Q: What does a dielectric-dependent hybrid + spin-orbit coupling give for La0.5Y0.5ScO3/La0.5Y0.5Al0.75Lu0.25O3 on SrTiO3(001)?
A: The computed Eg(La0.5Y0.5ScO3) is 6.366 eV and the computed Eg(La0.5Y0.5Al0.75Lu0.25O3) is 6.860 eV.